{"compound": "LaKTe2", "space_group": "R-3m, rhombohedral", "system": "zirconium dopant on a lanthanum site (Zr(La)), at the defect's most favorable μ limit", "method": "r2SCAN+rVV10 with HSE06 band edges", "remark": "further charges may be stable", "defect formation energy at mid-gap [eV]": -0.02}
{"compound": "YAlH6", "space_group": "R-3m", "method": "DFT (r2SCAN)", "principal EFG component V_zz at the H site [×10²¹ V/m²]": 0.72, "EFG asymmetry parameter η at the H site": 0.73, "magnitude of e²qQ/h at the H site [MHz]": 0.050, "position of the highest-frequency peak in the hydrogen NQR spectrum [MHz]": 0.046}
{"compound": "SrGaN", "space_group": "P4/nmm", "system": "-2% uniaxial strain along [100]", "method": "mBEEF", "density of states within about 0.2 eV of the Fermi energy [states/eV per atom]": 0.168, "E(ε) − E(0) [meV per atom]": 1.730, "tension-positive uniaxial stress [GPa]": -1.280}
{"compound": "Pd9RhTi2", "space_group": "P4/mmm, tetragonal", "method": "DFT (r2SCAN)", "largest on-site spin moment (sphere-integrated) [Bohr magnetons]": 1.03}
{"compound": "Y3NaSiS7", "space_group": "P6_3, hexagonal", "method": "DFT (r2SCAN)", "maximum longitudinal piezoelectric stress coefficient [C/m2]": 1.98, "highest longitudinal piezoelectric charge constant d [pC/N]": 56.2, "largest shear component of the piezoelectric strain tensor [pC/N]": 60.8, "magnitude of d_h [pC/N]": 13.3, "largest longitudinal piezoelectric voltage constant [mV m/N]": 196, "maximum thickness-mode electromechanical coupling coefficient k_t² [%]": 23.5}
{"compound": "V4SiSe4S4", "space_group": "F-43m, cubic", "system": "(2 1 0) surface plane, top layer Se (out of VSe), then S (out of SeS2), V, SeS (out of SeS2), V (out of VSe) and Si, from the bulk band edges", "method": "hybrid DFT (HSE06)", "conduction band minimum below the vacuum level [eV]": 4.47}
{"compound": "SrCa3C4O12", "space_group": "R32, rhombohedral", "method": "r2SCAN shifted to the HSE06 gap", "refractive index at 589 nm (E ⊥ c)": 1.67, "index of refraction for c-polarized light (589 nm)": 1.51}
{"compound": "wurtzite AlN", "space_group": "P63mc", "system": "Ga on Al's site next to a vacancy of N", "method": "hybrid DFT (HSE06)", "remark": "at or just beyond a band edge in HSE06", "transition level ε(2-/3-) measured from the VBM [eV]": 5.83, "transition level ε(2-/3-) measured down from the CBM [eV]": -0.23}
{"compound": "C8H11NO7", "space_group": "P-1, triclinic", "method": "r2SCAN+rVV10", "stiffness coefficient c45 [GPa]": 1.0, "stiffness coefficient c46 [GPa]": -0.2, "stiffness coefficient c56 [GPa]": 0.6}
{"compound": "hexagonal Co(0001) deposited on Ni(111)", "method": "r2SCAN+rVV10", "work of separation [J/m2]": 5.05, "shortest distance across the interface [angstrom]": 2.46, "Φ(Co) − Φ(Ni) [eV]": 0.140}
{"compound": "Al2CuMg", "space_group": "Cmcm, orthorhombic", "method": "DFT (r2SCAN)", "Im ε_inter at ħω = 0.5 eV": 29, "Im ε_inter at ħω = 0.75 eV": 35, "Im ε_inter at ħω = 1 eV": 39, "Im ε_inter at ħω = 1.25 eV": 26, "Im ε_inter at ħω = 1.5 eV": 30, "Im ε_inter at ħω = 2 eV": 31}
{"compound": "VSrK2B5O12", "space_group": "P2_1, monoclinic", "method": "DFT (r2SCAN)", "stiffness coefficient c44 [GPa]": 17.0, "stiffness coefficient c55 [GPa]": 32.2, "stiffness coefficient c66 [GPa]": 15.9, "stiffness coefficient c15 [GPa]": -7.3, "stiffness coefficient c25 [GPa]": -1.7, "stiffness coefficient c35 [GPa]": -5.4}